orthorhombic ZnGeN2 (Pna21) by HSE -> calculated E_gap 3.2 eV; vs measured: band gap = 3.2 eV